formula	space group	system	theory	S (AMSET, p = 10¹⁹ cm⁻³, T = 600 K) [μV/K]	maximum p-type power factor at 600 K from AMSET [μW/(cm K²)]	(S²σ)_max for hole doping along the highest-PF axis (AMSET, T = 600 K) [μW/(cm K²)]	p-type power factor anisotropy at 600 K (AMSET, best-axis peak over worst-axis value at the same doping)	maximum p-type thermoelectric figure of merit at 600 K (assumed κL)
hafnium diselenide (HfSe2)	P-3m1, #164	temperature: 600, bands: hse06, carriers: holes, doping: 19	AMSET without the carriers' screening of phonons (r2SCAN's bands fitted to HSE06's, with spin-orbit coupling)	330	8.8	10.2	1.7	0.34